Simulation summary

| compound | space group | method | remark | result |
|---|---|---|---|---|
| ScCrPt6 | P4/mmm, No. 123 | r²SCAN | - | net magnetic moment 0.00 μB/formula unit |
| Rh2Ni | P-3m1, No. 164 | GGA-PBEsol | another spin order may be lower | total spin moment per formula unit 0.53 μB |